Calculated properties

At the GGA-PBEsol level, tetragonal TiZrSb (I4mm, no. 107) shows a directionally averaged resistivity–mean free path product of 13.37 10⁻¹⁶ Ω m², a product of resistivity and electron mean free path in the ab plane of 17.40 10⁻¹⁶ Ω m², a ρ0λ along c of 9.128 10⁻¹⁶ Ω m², a Poisson's ratio (Voigt–Reuss–Hill average) of 0.277, a vL (polycrystal) of 5.295 km s⁻¹ and a polycrystalline transverse sound velocity of 2.941 km s⁻¹.
At the r²SCAN level, tetragonal ZrAuZn (I4mm, no. 107) shows a directionally averaged resistivity–mean free path product of 9.534 10⁻¹⁶ Ω m², a product of resistivity and electron mean free path in the ab plane of 8.748 10⁻¹⁶ Ω m², a ρ0λ along c of 11.62 10⁻¹⁶ Ω m² and a Poisson's ratio (Voigt–Reuss–Hill average) of 0.377.
According to GGA-PBEsol, tetragonal V₂AuCu (P4/mmm, no. 123) has a directionally averaged resistivity–mean free path product of 7.022 10⁻¹⁶ Ω m², a product of resistivity and electron mean free path in the ab plane of 5.490 10⁻¹⁶ Ω m², a ρ0λ along c of 15.88 10⁻¹⁶ Ω m², a Poisson's ratio (Voigt–Reuss–Hill average) of 0.317, a vL (polycrystal) of 5.274 km s⁻¹ and a polycrystalline transverse sound velocity of 2.728 km s⁻¹.
At the GGA-PBEsol level, tetragonal HfTaNb (I4mm, no. 107) shows a directionally averaged resistivity–mean free path product of 6.550 10⁻¹⁶ Ω m², a product of resistivity and electron mean free path in the ab plane of 5.682 10⁻¹⁶ Ω m², a ρ0λ along c of 9.432 10⁻¹⁶ Ω m², a Poisson's ratio (Voigt–Reuss–Hill average) of 0.354, a vL (polycrystal) of 4.022 km s⁻¹ and a polycrystalline transverse sound velocity of 1.912 km s⁻¹.